Simulation summary

1. chalcopyrite GaCuS2: revPBE bulk modulus 69 GPa [observed: bulk modulus = 96 GPa (chalcopyrite)]
2. IrBi6O12 (#148): r2SCAN meta-GGA shear modulus 26 GPa, Young's modulus 71 GPa
3. Au2V (#63), (010) plane strained biaxially by +3.6%, remaining dimensions unchanged: MACE-MPA-0 (machine-learned potential) (remark: doubtful) energy relative to the unstrained cell 38.97 meV/atom, mean in-plane stress, positive in tension 9.177 GPa
4. Ag3V4O12 (P1): r2SCAN meta-GGA volume 12.8 Å³ per atom
5. La3YO6 (Cm): r2SCAN meta-GGA static permittivity 25.2
6. K2MnCl4·2H2O (I-42m): r2SCAN+U energy above hull 11 meV/atom, density 2.34 g/cm³ [observed: K2MnCl4(H2O)2 (tetragonal): density = 2.221 g/cm³ (single crystal)]
7. forsterite (Mg2SiO4) (Pnma): r2SCAN meta-GGA compliances at 0 K (S11) 5.86 1/TPa, compliances at 0 K (S22) 4.97 1/TPa, compliances at 0 K (S33) 3.40 1/TPa, compliances at 0 K (S12) -1.53 1/TPa, compliances at 0 K (S13) -0.86 1/TPa, compliances at 0 K (S23) -0.72 1/TPa
8. tetragonal ZrO2, Cl substituting for O, at the chemical potential limit most favorable to the defect: r2SCAN with HSE06 band edges (remark: further charges may be stable) formation energy with Fermi level in mid gap 1.29 eV
9. Zn8Au2Hf (#71): r2SCAN meta-GGA (remark: metallic, and in good metals electrons carry most of the heat) bulk over shear modulus 3.09, longitudinal sound speed 3.64 km/s, transverse sound speed 1.73 km/s, mean sound speed 1.95 km/s, Debye temperature 230 K, minimum lattice thermal conductivity 0.62 W/(m K)
10. In3AsS3 (Cm), (20-1) surface: r2SCAN+rVV10 (remark: may be polar) surface energy 0.60 J/m²
11. USr2Cs3Se6 (#12): r2SCAN+rVV10 isochoric specific heat at 298 K 0.227 J/(g K)
12. Hf3InO (Cmcm), (131) surface: r2SCAN meta-GGA surface energy 1.70 J/m²